First-principles data

With vdW-DF-cx, we obtain for In$_{2}$AsSb (space group No. 115) a unit cell volume of 129.1 Å³, a number of formula units Z of 1 and a volume per atom of 32.27 Å³.

Calculations on Ti6Ga2N (space group P-3m1) with vdW-DF2 yield a unit cell volume of 141.0 Å³, a number of atoms in the cell of 9 and a volume per atom of 15.66 Å³.

With r²SCAN+rVV10, we obtain for Sr$_{2}$CaCu (space group No. 99) a unit cell volume of 144.8 Å³ and a number of atoms in the cell of 4.

With r²SCAN, we obtain for Ti$_{6}$AgBi$_{2}$ (space group No. 189) a unit cell volume of 173.4 Å³ and a number of formula units Z of 1.

Calculations on AuCuGa$_{2}$Te$_{3}$Se (space group No. 8) with HSE yield a unit cell volume (16 atoms) of 437.0 Å³ and a volume per atom of 27.31 Å³.

Calculations on TiWCu$_{2}$ (space group No. 123) with PET-OMat-S (machine-learned potential) yield a unit cell volume of 56.32 Å³ and a number of atoms in the cell of 4.

With r²SCAN+D3(BJ)-ATM, we obtain for C$_{14}$H$_{12}$Br$_{4}$ (space group No. 2) a unit cell volume (30 atoms) of 368.8 Å³.

With r²SCAN, we obtain for Li2SmAu3 (space group P4/mmm, #123) a unit cell volume (6 atoms) of 111.4 Å³ and a volume per atom of 18.56 Å³.

Calculations on dihafnium nitride (Hf$_{2}$N) (space group No. 136) with r²SCAN yield a unit cell volume (Z = 2) of 92.16 Å³.

Calculations on TlFe(AsO$_{4}$)$_{2}$ (space group No. 119) with r²SCAN+U yield a unit cell volume of 286.1 Å³ and a number of formula units Z of 2.

Calculations on ZrNbSn$_{2}$Te$_{8}$ (space group No. 6) with rev-vdW-DF2 yield a unit cell volume (Z = 1) of 372.2 Å³.

With r²SCAN+rVV10, we obtain for Cu$_{2}$HgSnSe$_{4}$ (space group No. 115) a unit cell volume (8 atoms) of 196.9 Å³.

Calculations on Ta$_{4}$Ru$_{3}$ (space group No. 166) with GGA-PBEsol yield a unit cell volume (hexagonal axes, 21 atoms) of 332.4 Å³.

Calculations on Ag$_{2}$AlGaTe$_{4}$ (space group No. 82) with GGA-PBE yield a unit cell volume of 504.5 Å³ and a number of atoms in the cell of 16.

With PBEsol+D3(BJ), we obtain for CdHg$_{3}$Te$_{4}$ (space group No. 121) a unit cell volume of 537.7 Å³, a number of formula units Z of 2 and a volume per atom of 33.60 Å³.

With r²SCANh, we obtain for zinc orthotitanate (Zn$_{2}$TiO$_{4}$) (space group No. 74) a unit cell volume (Z = 4) of 300.2 Å³.

With GGA-PBE, we obtain for InHg$_{3}$O$_{2}$ (space group No. 51) a unit cell volume of 279.4 Å³ and a number of formula units Z of 2.

Calculations on K$_{2}$HgTe$_{2}$ (space group No. 139) with DFT-LDA yield a unit cell volume (10 atoms) of 404.5 Å³.

Calculations on Au2AgIn (space group P4/mmm) with r²SCAN (remark: doubtful: it relaxed to a cell whose proportions differ from the given one's by over 8%) yield a unit cell volume (4 atoms) of 73.73 Å³.

With r²SCAN, we obtain for uranium oxyselenide (UOSe) (space group No. 129) a unit cell volume of 108.2 Å³, a number of formula units Z of 2 and a volume per atom of 18.03 Å³.

Calculations on Mg$_{3}$Fe$_{2}$PdO$_{4}$(BO$_{3}$)$_{2}$ (space group No. 55) with r²SCAN+U yield a unit cell volume (Z = 2) of 354.2 Å³ and a volume per atom of 9.840 Å³.

Calculations on Cs$_{2}$CN$_{2}$HCl (space group No. 62) with r²SCAN yield a unit cell volume (Z = 4) of 671.4 Å³ and a volume per atom of 23.98 Å³.

With HSE, we obtain for BaYCuS$_{3}$ (space group No. 63) a unit cell volume of 555.8 Å³ and a number of formula units Z of 4.

With r²SCAN, we obtain for Pd$_{3}$IrGe$_{4}$ (space group No. 12) a unit cell volume (16 atoms) of 263.2 Å³.

Calculations on Ce$_{4}$Fe$_{3}$B$_{6}$ (space group No. 166) with r²SCAN yield a unit cell volume (hexagonal axes, 39 atoms) of 538.2 Å³ and a volume per atom of 13.80 Å³.

With HSE, we obtain for RbYTlInI$_{6}$ (space group No. 146) a unit cell volume (hexagonal axes, 30 atoms) of 1487 Å³ and a volume per atom of 49.57 Å³.

With r²SCAN+U, we obtain for Rb$_{3}$Cu$_{2}$FeCl$_{9}$ (space group No. 12) a unit cell volume (Z = 2) of 730.5 Å³.

With r²SCAN, we obtain for Sr6Si2O (space group P21/c) a unit cell volume (18 atoms) of 567.2 Å³.

Calculations on AlMoPt$_{6}$ (space group No. 123) with r²SCAN yield a unit cell volume (8 atoms) of 120.2 Å³ and a volume per atom of 15.03 Å³.

Calculations on C$_{10}$H$_{12}$N$_{2}$O$_{4}$ (space group No. 2) with rVV10 yield a unit cell volume (Z = 1) of 241.5 Å³.

With DFT-LDA, we obtain for Sb$_{4}$As$_{3}$I$_{3}$ (space group No. 12) a unit cell volume of 586.0 Å³ and a number of formula units Z of 2.

With r²SCAN+rVV10, we obtain for SbAsSe4 (space group P1) a unit cell volume of 326.8 Å³ and a number of formula units Z of 2.